Compound & Space group & System & Method & Remark & Result \\
\hline
RbZn$_{2}$(BO$_{3}$)Br$_{2}$ & R32 & - & r²SCAN & - & ε$_{s}$ 4.7 \\
Bi$_{2}$Te & P$\bar{3}$m1 & - & r2SCAN+rVV10 & - & incompressibility 35 GPa \\
melt-quenched amorphous TiO$_{2}$-Nb$_{2}$O$_{5}$-Al$_{2}$O$_{3}$-La$_{2}$O$_{3}$ (12 mol% Nb$_{2}$O$_{5}$, 8.9 mol% Al$_{2}$O$_{3}$ and 5.7 mol% La$_{2}$O$_{3}$, balance TiO$_{2}$) & - & - & r2SCAN+rVV10 & a learned potential made the glass; this method failed its lab check; its conductivities tend to be low & thermal conductivity (Allen-Feldman, 100 K) 0.467 W/m-K; thermal conductivity (Allen-Feldman, 150 K) 0.688 W/m-K; thermal conductivity (Allen-Feldman, 200 K) 0.852 W/m-K; thermal conductivity (Allen-Feldman, 250 K) 0.971 W/m-K; thermal conductivity (Allen-Feldman, 400 K) 1.17 W/m-K; thermal conductivity (Allen-Feldman, 500 K) 1.23 W/m-K \\
LaNi$_{2}$P$_{2}$ & I4/mmm & at 7.5 GPa & PBEsol & - & density of states within about 0.2 eV of the Fermi energy 0.354 states/eV per atom; Drude plasma energy ħω_p averaged over directions 4.137 eV; Drude ħω_p (ab-plane component) 3.914 eV; ω$_{p}$ ∥ c 4.551 eV; mean ρ$_{0}$ × λ over crystal directions 14.66 10⁻¹⁶ Ω m²; ρ$_{0λ}$ within the basal plane 16.38 10⁻¹⁶ Ω m² \\